First-principles data

| Compound | Space group | Theory | Result | experimental value |
|---|---|---|---|---|
| magnesium cobalt manganese oxide MgCo2MnO4 | P2, #3 | r²SCAN+U | volumetric mass density 5.48 g/cm^3; energy above the lowest-energy combination of other phases 14 meV/atom | - |
| t-SnBaF4 | - | DFT-r2SCAN | volumetric mass density 5.29 g/cm^3; energy above the lowest-energy combination of other phases -26 meV/atom; atomization energy per atom 4.81 eV per atom | density = 5.15 g/cm³ (tetragonal, X-ray density) |
| Mo | Im-3m | DFT-PBEsol | volumetric mass density 10.38 g/cm^3; average nearest-neighbor distance ⟨dNN⟩ 2.712 angstrom; unit-cell parameter a 3.131 angstrom; mean separation ⟨d⟩ between molybdenum and its 8 closest neighbors 2.712 angstrom | density = 10.22 g/cm³ (bcc, 293 K), a = 3.147 Å (bcc, 298 K) |
| AlLaSiO5 | P3_1, #144 | DFT-r2SCAN | volumetric mass density 4.40 g/cm^3; energy above the lowest-energy combination of other phases 62 meV/atom; atomization energy per atom 6.67 eV per atom | - |
| potassium palladium bromide K2PdBr6 | R-3, #148 | r²SCAN+rVV10 | volumetric mass density 4.19 g/cm^3; atomization energy per atom 2.80 eV per atom | - |
| potassium aluminum fluoride KAlF4 | P4/mbm, #127 | DFT-r2SCAN | volumetric mass density 3.03 g/cm^3; energy above the lowest-energy combination of other phases -11 meV/atom; atomization energy per atom 4.96 eV per atom | - |
| A15 SnZr3 | - | DFT-r2SCAN | volumetric mass density 7.28 g/cm^3; energy above the lowest-energy combination of other phases 24 meV/atom; atomization energy per atom 5.48 eV per atom; electronic DOS g(EF) 1.00 per eV per atom | - |
| BaIrSi | P213 | DFT-r2SCAN | volumetric mass density 8.11 g/cm^3; energy above the lowest-energy combination of other phases 90 meV/atom; atomization energy per atom 5.36 eV per atom; electronic DOS g(EF) 0.70 per eV per atom | - |